DFT results

Task: estimate the DFT-HSE06 result for Rb₂Al₂AsP in P2/c, No. 13 (superlattice period 2 + 2).
Answer: ΔE_f -0.5 eV/atom

Q: What does DFT-r2SCAN give for BiTaO₄ in P2/c, No. 13?
A: The ΔE_f is -2.4 eV/atom.

Task: estimate the DFT-r2SCAN result for Li4SnSiS6 in Cm.
Answer: ΔE_f -1.1 eV/atom

Task: estimate the HSEsol result for SrGa₂Te₂Se₂ in Cccm, No. 66.
Answer: ΔE_f -1.0 eV/atom

Q: What does DFT-r2SCAN give for FrBe₄As₃ in P4/mmm, No. 123?
A: The ΔE_f is -0.3 eV/atom.

Task: estimate the r²SCAN+U result for perovskite-type CuTa₂O₆ in Pmmm, No. 47.
Answer: ΔE_f -2.7 eV/atom

Task: estimate the DFT-PBEsol result for BeZn₂SeTe₂ in P6₃mc, No. 186.
Answer: ΔE_f -0.5 eV/atom

Task: estimate the DFT-PBEsol result for CaAg2SnTe4 in I-42m.
Answer: ΔE_f -0.4 eV/atom